{"compound": "CoB", "space_group": "Pnma", "system": "+3% biaxial strain in the (010) plane", "method": "DFT-r2SCAN", "distance from boron to the furthest atom in its first coordination sphere [angstrom]": 2.156, "out-of-plane strain normal to (010) [%]": -2.608}